First-principles data

PET-MAD-S 1.6 (machine-learned potential) gives RbRhTe₂ (space group No. 166) a lowest ω_opt(Γ) (< 0 if imaginary) of 64.00 cm^-1.
PET-MAD-S 1.6 (machine-learned potential) predicts that hexagonal WSi₂ (space group No. 180) (+1.6% axial strain in the [11-20] direction) has a lowest ω_opt(Γ) (< 0 if imaginary) of 145.7 cm^-1.
PBEsol gives Hf₃CN₂ (space group No. 71) (using the Hf₃BN₂ cell parameters) a lowest ω_opt(Γ) (< 0 if imaginary) of 126.8 cm^-1.
PET-OMat-S (machine-learned potential) predicts that CsAgH3 (space group I4/mmm) has a lowest ω_opt(Γ) (< 0 if imaginary) of 38.49 cm^-1.
PBEsol predicts that V₃C₂Si (space group No. 194) has a lowest ω_opt(Γ) (< 0 if imaginary) of 92.85 cm^-1, a ρph(300 K) in the ab plane of 29.80 uOhm cm, an e-ph resistivity at 300 K (I ∥ c) of 90.04 uOhm cm, an electron-phonon mass enhancement parameter λ of 0.667 and an electron MFP at 300 K of 2.963 nm.
MACE-MPA-0 (machine-learned potential) gives Co₂HfSi₂ (space group No. 139) ([100], [001] shear strain component = +3.6%) a lowest ω_opt(Γ) (< 0 if imaginary) of 95.13 cm^-1.
r2SCAN gives NaSrLaBr₆ (space group No. 143) a lowest ω_opt(Γ) (< 0 if imaginary) of 52.82 cm^-1, an average high-frequency dielectric constant of 3.692, a long-wavelength index of refraction (isotropic average) of 1.921 and a birefringence Δn (ne − no) of 0.043.
r2SCAN predicts that Cd₄Zn₃S₆Se (space group No. 160) (biaxially strained by +1% in the (0001) plane, cell otherwise fixed) has a lowest ω_opt(Γ) (< 0 if imaginary) of 24.91 cm^-1.
HISS predicts that Cu₂ZnBr₄ (space group No. 111) has a lowest ω_opt(Γ) (< 0 if imaginary) of 47.74 cm^-1.
r2SCAN gives BaMgAg (space group No. 129) a lowest ω_opt(Γ) (< 0 if imaginary) of 49.91 cm^-1.
PET-OMat-S (machine-learned potential) gives HfZrSi (space group No. 129) (using the HfTiSi cell parameters) a lowest ω_opt(Γ) (< 0 if imaginary) of 101.3 cm^-1.
SevenNet-0 (machine-learned potential) predicts that Sr₂LuBiO₆ (space group No. 12) has a lowest ω_opt(Γ) (< 0 if imaginary) of 59.21 cm^-1.
r2SCAN predicts that HgRhNiIn (space group No. 216) (using the MgRhNiIn cell parameters) has a lowest ω_opt(Γ) (< 0 if imaginary) of 141.5 cm^-1.
SevenNet-0 (machine-learned potential) predicts that NiPtSn₂ (space group No. 164) has a lowest ω_opt(Γ) (< 0 if imaginary) of 85.11 cm^-1.
r2SCAN predicts that CrCo2Al (space group Fm-3m) has a lowest ω_opt(Γ) (< 0 if imaginary) of 251.1 cm^-1.
r2SCAN predicts that ScLaPt2Al2 (space group P-3m1) has a lowest ω_opt(Γ) (< 0 if imaginary) of 66.26 cm^-1.
PET-MAD-S 1.6 (machine-learned potential) predicts that HgAlInS₂Te₂ (space group No. 5) has a lowest ω_opt(Γ) (< 0 if imaginary) of 36.53 cm^-1.
r2SCAN predicts that AgC₂N₃ (space group No. 62) (-1% axial strain in the [001] direction) has a lowest ω_opt(Γ) (< 0 if imaginary) of -41.19 cm^-1, an average high-frequency dielectric constant of 3.435 and a long-wavelength index of refraction (isotropic average) of 1.853.
r2SCAN gives MgCdTe2 (space group P-4m2) (at 1 GPa) a lowest ω_opt(Γ) (< 0 if imaginary) of 42.28 cm^-1, an average lattice thermal conductivity at 300 K of 5.639 W m-1 K-1, a lattice thermal conductivity perpendicular to the c axis at 300 K of 5.800 W m-1 K-1, a lattice thermal conductivity in the c direction at 300 K of 5.316 W m-1 K-1 and a directionally averaged lattice thermal conductivity at 300 K without isotope scattering of 5.766 W m-1 K-1.
PBEsol gives Be₃Hg₅S₆Se₂ (space group No. 156) a lowest ω_opt(Γ) (< 0 if imaginary) of 10.78 cm^-1.
MACE-MPA-0 (machine-learned potential) gives corundum V2O3 (space group R-3c) (-3% biaxial strain in the (10-10) plane, other dimensions held) a lowest ω_opt(Γ) (< 0 if imaginary) of 184.4 cm^-1.
MACE-MPA-0 (machine-learned potential) gives MgRuGa (space group No. 47) (+0.8% (100) biaxial strain) a lowest ω_opt(Γ) (< 0 if imaginary) of 138.4 cm^-1.
r2SCAN+D3(BJ) predicts that LiRhS₂ (space group No. 164) ([0001], [1-100] shear strain component = +4.5%) has a lowest ω_opt(Γ) (< 0 if imaginary) of 154.1 cm^-1, an average high-frequency dielectric constant of 12.02 and a long-wavelength index of refraction (isotropic average) of 3.467.
SOGGA gives WPt₂Ni (space group No. 47) a lowest ω_opt(Γ) (< 0 if imaginary) of 102.9 cm^-1.
PBEsol gives KLu₂FeS₆ (space group No. 148) a lowest ω_opt(Γ) (< 0 if imaginary) of 31.14 cm^-1.
HSE06 predicts that LaNiSi₂ (space group No. 166) has a lowest ω_opt(Γ) (< 0 if imaginary) of 139.7 cm^-1.
PBEsol predicts that Sr₂Ga₂Si₂PN₅ (space group No. 1) has a lowest ω_opt(Γ) (< 0 if imaginary) of 95.01 cm^-1, an average high-frequency dielectric constant of 6.329 and a long-wavelength index of refraction (isotropic average) of 2.516.
PBEsol gives Au₆Ag₅Sn (space group No. 12) a lowest ω_opt(Γ) (< 0 if imaginary) of 36.37 cm^-1.
PET-OMat-S+D3(BJ) (machine-learned potential) predicts that Mg₂CaI₆ (space group No. 12) has a lowest ω_opt(Γ) (< 0 if imaginary) of 37.43 cm^-1.
r2SCAN+D3(BJ) predicts that BTeF (space group No. 38) has a lowest ω_opt(Γ) (< 0 if imaginary) of 58.41 cm^-1.
PBEsol gives PtSi₂ (space group No. 225) a lowest ω_opt(Γ) (< 0 if imaginary) of 254.6 cm^-1.
r2SCAN predicts that In₄LiI₅ (space group No. 166) (using the Ag₄LiI₅ cell parameters) has a lowest ω_opt(Γ) (< 0 if imaginary) of 44.74 cm^-1.